Simulation summary

A neutral vacancy on the magnesium sublattice in MgCd2ZnO4 in P1, triclinic (32 atoms per supercell) was studied in HSE, where its calculated E_gap (HOMO-LUMO) equals 0.940 eV, its net spin magnetization integrated over the cell equals 2 Bohr magnetons and its largest atomic spin magnetic moment equals 0.675 Bohr magnetons.

A barium atom occupying a scandium lattice site in monoclinic wolframite scandium niobate (substituted fraction x = 1/4) was studied in HISS, where its calculated E_gap (HOMO-LUMO) equals 2.885 eV, its net spin magnetization integrated over the cell equals 1 Bohr magnetons and its largest atomic spin magnetic moment equals 0.507 Bohr magnetons.

Within rVV10, Cd2GeAs4 in Pnma, orthorhombic is found to have a calculated E_gap (HOMO-LUMO) of 0.000 eV.

Within HSE, a neutral vacancy on the tin sublattice (site 2 of 2) in CdSnSe2 in P-1, triclinic (24 atoms per supercell) is found to have a calculated E_gap (HOMO-LUMO) of 0.000 eV.